Simulation summary

WSb2O6 (space group #2) by r2SCAN => formation energy -1.83 eV/atom
Co2Ni3 (space group #139), (110) face, 5.2 Å film by HSEsol (remark: doubtful: the run may have ended in a false, metastable or unconverged electronic or spin state) => vacuum work function 4.50 eV
Y2IrP (space group Amm2) by r2SCAN => DOS at E_F 0.34 per eV per atom
Au3SnP7 (space group #11), (010) face, outermost layer a half-occupied layer of AuSnP, subsurface Au, from the bulk band edges by HSE06 => surface ionization energy 4.69 eV
V2Ni6Pd (space group #12) by r2SCAN => small-sphere absorption in water over the 400–700 nm range 7.7 μm²/μm³, small-sphere absorption in water over the 700–1350 nm range 2.4 μm²/μm³
CaIn3Bi2 (space group C2/c) by r2SCAN+rVV10 => bare Drude plasma energy 3.97 eV, minimum unscreened ħω_p over polarizations 3.51 eV, lowest plasmon energy ħω_pl 11.73 eV, −Re(ε)/Im(ε) at a wavelength of 633 nm 0.76, solar absorptance α_s (opaque) 26 %, visible light transmission (VLT) through a 10 nm film 16 %
Pd5Ni (space group #12) by PBEsol+DMFT => largest screened d-shell local moment in the paramagnetic phase 0.808 μB, highest instantaneous on-site magnetic moment of the d electrons 1.052 μB
melt-quenched amorphous Ge5Te52S43 by r2SCAN+rVV10 (remark: a learned potential made the glass; this method failed its lab check; its conductivities tend to be low) => k_AF (T = 100 K) 0.126 W/m-K, k_AF (T = 150 K) 0.132 W/m-K, k_AF (T = 200 K) 0.134 W/m-K, k_AF (T = 250 K) 0.135 W/m-K, k_AF (T = 400 K) 0.137 W/m-K, k_AF (T = 500 K) 0.137 W/m-K
melt-quenched amorphous Ge26Si7Te67 by r2SCAN+rVV10 (remark: a learned potential made the glass; this method failed its lab check; its conductivities tend to be low) => k_AF (T = 600 K) 0.130 W/m-K
C12H28N2O4Pd (space group #2) by r2SCAN+rVV10 shifted to the HSE06 gap => long-wavelength refractive index 1.60, ε_inf 2.54, refractive index at 589 nm 1.61, long-wavelength Δn 0.125, birefringence value (Δn) at λ = 589 nm 0.139, Abbe's number 44
Nb4C3As (space group #194) by r2SCAN => lightness (L*) 82, color coordinate a* 0.00, CIELAB b* 5, C* 5
K3VO3S (space group #11) by HSE06 => theoretical band-gap energy 4.34 eV
Hf3Zn2 (space group #123) by r2SCAN => DOS at E_F with SOC 0.50 per eV per atom, E_coh (SOC) 4.39 eV/atom
Pnma BaH2(001) on Fm-3m K2SnCl6(111) by r2SCAN+rVV10 with HSE06 band edges => barrier height for holes going from BaH2 to K2SnCl6 3.10 eV, barrier height for electrons going from K2SnCl6 to BaH2 3.29 eV
Fm-3m Na2Te(110) on F-43m VFeSb(110) by r2SCAN+rVV10 with HSE06 band edges => barrier height for holes going from Na2Te to VFeSb -1.79 eV, barrier height for electrons going from VFeSb to Na2Te -0.51 eV
1L-ZrS3/AuAl2(111) interface by r2SCAN+rVV10 (remark: the sheet didn't stay whole) => unrelaxed work of separation W_sep 2.15 J m⁻², vertical distance between the monolayer and the surface 2.15 Å, work function Φ of the contact 4.40 eV, vacuum level shift on adding the 2D layer 0.610 eV